At the r²SCAN level, Ni4PtAl (space group C2/m, #12) shows an electric field gradient (EFG) Vzz at aluminum nuclei of 0.84 ×10²¹ V/m², an asymmetry parameter η of the Al EFG tensor of 0.17, an abs(CQ) for Al of 2.99 MHz and a highest ν_NQR(Al) of 0.892 MHz.
At the r²SCAN level, Ra2SrHf2O7 (space group I4/mmm, #139) (in the unit cell of Ba2SrHf2O7) shows a frequency of the lowest Γ-point optical mode (negative values denote imaginary frequencies) of 43.80 cm^-1.
At the r2SCAN shifted to the HSE06 gap level, RbCr2RhO8 (space group C2/m, #12) shows a theoretical absorption edge offset above Eg of 0.23 eV, a threshold energy for direct absorption of 10 per micrometer of 2.40 eV, a direct absorption coefficient at 589 nm of 0.00 per μm and an ideal solar cell efficiency for a 0.5 μm thick absorber with direct absorption only of 13.6 %.
According to PET-OMat-S (machine-learned potential), Ti2NbSn (space group Cmcm, #63) has a frequency of the lowest Γ-point optical mode (negative values denote imaginary frequencies) of 90.38 cm^-1.
At the r²SCAN level, LaYNi2Ga2 (space group P-3m1, #164) shows an incompressibility of 84 GPa.
According to CAM-B3LYP, TlRbLi2TeSe (space group Pm, #6) (4:4 superlattice) has a theoretical Eg of 4.4 eV.
At the r²SCAN level, TmPtSb (space group F-43m) (at 300 K) shows a median free path of the heat carriers of 27 nm, a median velocity of the phonons responsible for heat conduction of 1.8 km s⁻¹ and a median heat-carrier lifetime of 16 ps.
According to r²SCAN, LaGa3Ge (space group Cmcm, #63) has a La-5d N(EF) per eV per La atom of 0.43, a La-4f N(EF) per eV per La atom of 0.14, a Ga-4s N(EF) per eV per Ga atom of 0.11, a Ga-4p N(EF) per eV per Ga atom of 0.18, a Ge-4s N(EF) per eV per Ge atom of 0.068 and a Ge-4p N(EF) per eV per Ge atom of 0.28.
According to r2SCAN+U, Rb2InNpCl6 (space group P2_1/c, #14) has a volume of 35 Å^3/atom.
At the r²SCAN level, La2V3Si4 (space group P21/c) shows a largest local spin moment inside an integration sphere of 1.71 μ_B and an energy change from the most favourable altermagnetic order to the most favourable competing order of -45 meV per magnetic atom.
At the r2SCAN+rVV10 level, La2GeP (space group Cmcm, #63) shows an elastic tensor component C11 of 132 GPa, an elastic tensor component C12 of 47.3 GPa, an elastic tensor component C13 of 57.5 GPa, an elastic tensor component C22 of 123 GPa, an elastic tensor component C23 of 31.0 GPa and an elastic tensor component C33 of 126 GPa.
At the r²SCAN level, CuAu2Sn4 (space group C2/m, #12) shows an E_f of -0.1 eV/atom.
At the r2SCAN+rVV10 level, C21H14F2OS (space group P2_1, #4) shows an electric field gradient (EFG) Vzz at oxygen nuclei of 14.5 ×10²¹ V/m², an asymmetry parameter η of the O EFG tensor of 0.38, an abs(CQ) for O of 8.99 MHz, a highest ν_NQR(O) of 2.63 MHz, an electric field gradient (EFG) Vzz at sulfur nuclei of -26.7 ×10²¹ V/m² and an asymmetry parameter η of the S EFG tensor of 0.66.
At the r2SCAN+rVV10 shifted to the HSE06 gap level, Rb3GeCl7 (space group P4/mbm) shows a threshold energy for direct absorption of 1 per micrometer of 3.61 eV, a theoretical absorption edge offset above Eg of 0.12 eV, a threshold energy for direct absorption of 10 per micrometer of 4.52 eV, a direct absorption coefficient at 589 nm of 0.00 per μm and an ideal solar cell efficiency for a 0.5 μm thick absorber with direct absorption only of 0.8 %.
At the r2SCAN with HSE06 band edges level, an O-on-Bi substitution (OBi) in Hf2RuPdBi2 (space group I-42d, #122) (defect formation energy minimized over growth conditions) shows a formation energy (EF = Eg/2) of 4.71 eV.
According to GGA-PBEsol, V2Os3 (space group I4/mmm, #139) has a frequency of the lowest Γ-point optical mode (negative values denote imaginary frequencies) of 61.10 cm^-1.
According to SOGGA11, CaO2 (space group C2/c, #15) has a relative permittivity εr (electronic contribution, averaged over directions) of 3.232 and a direction-averaged n(0) of 1.798. Measurements on CaO2 (tetragonal, I4/mmm) find a refractive index of 1.895 (at 589 nm).
At the BEEF-vdW level, CdHg2S2Se (space group R3m) shows an E_f of -0.2 eV/atom.
At the r²SCAN level, Co2AlGe2 (space group P-3m1, #164) (under biaxial strain of +2% in the (0001) plane, other dimensions fixed) shows a frequency of the lowest Γ-point optical mode (negative values denote imaginary frequencies) of 134.9 cm^-1.
At the r²SCAN level, Ca3ScAlSb4 (space group Cc, #9) shows a crystal density of 4.26 g/cm3, an energy above the convex hull of competing phases of 61 meV atom⁻¹ and an atomisation energy per atom of 3.66 eV/atom.
According to GGA-PBEsol, Bi2Ge3O9 (space group P6_3/m, #176) has an E_f of -1.6 eV/atom.
According to GGA-PBEsol, NbMo2 (space group Cmcm, #63) (P = 4 GPa) has a frequency of the lowest Γ-point optical mode (negative values denote imaginary frequencies) of 147.3 cm^-1.
At the r²SCAN level, L21 YAu2In(111) (In termination above Au) shows a vacuum work function of 4.4 eV.
According to r²SCAN, MgMo3S4 (space group P-1, #2) has a theoretical Eg of 1.3 eV.